Simulation summary

RbZn₂(HPO₄)(PO₄) [P1̄] was studied in r²SCAN, where its energy above the ground-state hull equals 0.0 meV/atom, its cohesive energy (E_coh) equals 4.68 eV/atom and its D_calc equals 3.25 g cm⁻³. As measured, RbZn2(HPO4)(PO4) (P-1) has a density of 3.253 g/cm³ (single crystal, 293 K, X-ray density, single-crystal X-ray diffraction).